DFT results

crystal & theory & remark & result \\
\hline
W(100) (Pm-3n) on PbTe(100) (Fm-3m) & r²SCAN+rVV10 & this method failed a lab check: work of separation & ideal work of separation 2.20 J/m² \\
Pnnm FeSe2(010) on P-3m1 Ge2Sb2Te5(0001) & r²SCAN+rVV10 & - & ideal work of separation 0.43 J/m²; shortest nearest-neighbor distance across the interface 2.92 Å; interface dipole potential step ΔV 0.55 eV \\
YF$_3$(101) (Pnma) on SrZnF$_4$(112) (I4$_1$/a) & r²SCAN+rVV10 & - & ideal work of separation 0.99 J/m²; shortest nearest-neighbor distance across the interface 2.09 Å; interface dipole potential step ΔV 0.65 eV \\
CaS(100) (Fm-3m) on KHoS$_2$(0001) (R-3m) & r²SCAN+rVV10 & - & ideal work of separation 0.198 J/m²; shortest nearest-neighbor distance across the interface 3.14 Å; interface dipole potential step ΔV 0.375 eV \\
P4mm BaTiO3(100) on Fm-3m Rb2O(111) & r²SCAN+rVV10 & - & ideal work of separation 1.12 J/m²; shortest nearest-neighbor distance across the interface 1.72 Å; interface dipole potential step ΔV 2.46 eV \\
Pm-3m AuZn(110) on Cmc21 Ge2ON2(110) & r²SCAN+rVV10 & this method failed a lab check: work of separation & ideal work of separation 1.78 J/m² \\
Ru-terminated RuSi(111)/CuAu(101) interface & r²SCAN+rVV10 & - & ideal work of separation 2.74 J/m²; W$_{ad}$ (capped at 2γ_metal) 2.74 J/m²; contact angle 18 °; equilibrium interface separation d$_{eq}$ 1.97 Å \\
Fm-3m GeTe(110) on Ama2 Sr2GeSe4(010) & r²SCAN+rVV10 & - & ideal work of separation 0.479 J/m²; shortest nearest-neighbor distance across the interface 2.61 Å; interface dipole potential step ΔV 0.809 eV \\
ScAl$_3$N$_4$(010) (Cm) [wurtzite (11-20)] on YOF(0001) (R-3m) & r²SCAN+rVV10 & - & ideal work of separation 0.88 J/m²; shortest nearest-neighbor distance across the interface 1.77 Å; interface dipole potential step ΔV 0.92 eV \\
NbN(100) (Fm-3m) on MoTe$_2$(001) (P2$_1$/m) & r²SCAN+rVV10 & - & ideal work of separation 1.11 J/m²; shortest nearest-neighbor distance across the interface 2.84 Å; contact potential V$_c$ -1.58 eV \\
V$_2$B$_3$(010) (Cmcm) on LaYO$_3$(100) (Pnma) & r²SCAN+rVV10 & this method failed a lab check: work of separation & ideal work of separation 2.06 J/m² \\
LaAlO$_3$(11-20) (R-3c) on ZnTe(110) (F-43m) & r²SCAN+rVV10 & - & ideal work of separation 0.67 J/m²; shortest nearest-neighbor distance across the interface 1.97 Å; interface dipole potential step ΔV -0.81 eV \\
MgSe(100) (Fm-3m) on GaAs(100) (F-43m), coincidence cell 2 & r²SCAN+rVV10 & - & ideal work of separation 0.926 J/m²; shortest nearest-neighbor distance across the interface 2.71 Å; interface dipole potential step ΔV -0.799 eV \\
F-43m AlP(110) on Fd-3m La2Hf2O7(110) & r²SCAN+rVV10 & - & ideal work of separation 1.18 J/m²; shortest nearest-neighbor distance across the interface 1.78 Å; interface dipole potential step ΔV 1.69 eV \\
HfSi(110) (Pnma) on SiC(110) (F-43m) & r²SCAN+rVV10 & this method failed a lab check: work of separation & ideal work of separation 3.02 J/m² \\
Pm-3m CsPbCl3(100) on P4/nmm LaCuOS(001) & r²SCAN+rVV10 & - & ideal work of separation 0.90 J/m²; shortest nearest-neighbor distance across the interface 2.32 Å; interface dipole potential step ΔV -0.04 eV \\
K$_2$O(111) (Fm-3m) on Si(110) (Fd-3m), coincidence cell 2 & r²SCAN+rVV10 & - & ideal work of separation 0.523 J/m²; shortest nearest-neighbor distance across the interface 3.40 Å; interface dipole potential step ΔV -3.02 eV \\
SnO$_2$(110) (P4$_2$/mnm) on CdSe(10-10) (P6$_3$mc) & r²SCAN+rVV10 & - & ideal work of separation 1.10 J/m²; shortest nearest-neighbor distance across the interface 2.18 Å; interface dipole potential step ΔV 0.78 eV \\
NbN(100) (Fm-3m) on BaMg$_2$P$_2$(0001) (P-3m1) & r²SCAN+rVV10 & this method failed a lab check: work of separation & ideal work of separation 1.07 J/m² \\
Ti$_5$Al$_2$C$_3$(0001) (R-3m) on InGaN$_2$(100) (Pmc2$_1$) [wurtzite (11-20)] & r²SCAN+rVV10 & this method failed a lab check: work of separation & ideal work of separation 4.25 J/m² \\
Fdd2 Ba3P4(010) on Pnma CaSnO3(010) & r²SCAN+rVV10 & - & ideal work of separation 1.07 J/m²; shortest nearest-neighbor distance across the interface 2.49 Å; interface dipole potential step ΔV -0.762 eV \\
RuAs$_2$(101) (Pnnm) on TiO$_2$(110) (P4$_2$/mnm) & r²SCAN+rVV10 & - & ideal work of separation 0.95 J/m²; shortest nearest-neighbor distance across the interface 1.88 Å; interface dipole potential step ΔV -0.12 eV \\
V$_2$O$_5$(001)/Ni(111) interface & r²SCAN+rVV10 & this method failed a lab check: a work of adhesion's change between two substrates & ideal work of separation 1.44 J/m²; W$_{ad}$ (capped at 2γ_metal) 1.44 J/m²; contact angle 115 ° \\
NiSi(011)/Tl(0001) interface & r²SCAN+rVV10 & - & ideal work of separation 1.48 J/m²; W$_{ad}$ (capped at 2γ_metal) 0.94 J/m²; contact angle 0 °; equilibrium interface separation d$_{eq}$ 2.16 Å \\
AlTi$_4$N$_3$(0001) (P6$_3$/mmc) on Pt(111) (Fm-3m) & r²SCAN+rVV10 & - & ideal work of separation 6.50 J/m²; shortest nearest-neighbor distance across the interface 2.40 Å; contact potential V$_c$ -0.916 eV \\
N-terminated Ta$_2$N(0001)/Ag(111) interface & r²SCAN+rVV10 & - & ideal work of separation 1.33 J/m²; W$_{ad}$ (capped at 2γ_metal) 1.33 J/m²; contact angle 85.6 °; equilibrium interface separation d$_{eq}$ 1.99 Å \\
TlInS$_2$(0001) (P6$_3$/mmc) on Ba$_2$ZnAs$_2$(110) (Ibam) & r²SCAN+rVV10 & - & ideal work of separation 0.77 J/m²; shortest nearest-neighbor distance across the interface 3.08 Å; interface dipole potential step ΔV 1.04 eV \\
Ir$_3$Ge$_7$(100) (Im-3m) on Au(100) (Fm-3m) & r²SCAN+rVV10 & - & ideal work of separation 2.20 J/m²; shortest nearest-neighbor distance across the interface 2.60 Å; contact potential V$_c$ -0.44 eV \\
Al-terminated V$_2$AlC(0001)/Cd(0001) interface & r²SCAN+rVV10 & - & ideal work of separation 1.36 J/m²; W$_{ad}$ (capped at 2γ_metal) 0.92 J/m²; contact angle 0 °; equilibrium interface separation d$_{eq}$ 2.86 Å \\
BeSiN$_2$(100) (Pna2$_1$) on LaGaO$_3$(110) (Pnma) & r²SCAN+rVV10 & - & ideal work of separation 2.63 J/m²; shortest nearest-neighbor distance across the interface 1.64 Å; interface dipole potential step ΔV 2.12 eV \\
Si(110) (Fd-3m) on MoO$_3$(100) (Pnma) & r²SCAN+rVV10 & - & ideal work of separation 1.68 J/m²; shortest nearest-neighbor distance across the interface 1.63 Å; interface dipole potential step ΔV -1.61 eV \\
Tl$_2$BeF$_4$(001) (Pnma) on LaTaO$_4$(100) (P2$_1$/c) & r²SCAN+rVV10 & - & ideal work of separation 0.66 J/m²; shortest nearest-neighbor distance across the interface 2.52 Å; interface dipole potential step ΔV -0.31 eV \\